{"formula": "Ca4Sb2Te", "sg": "I-42d", "case": "at 300 K", "xc": "r2SCAN+rVV10", "lattice thermal conductivity (κl) along [100] [W/m-K]": 1.7, "lattice thermal conductivity along [010] [W/m-K]": 1.7, "lattice thermal conductivity along the c axis [W/m-K]": 1.9}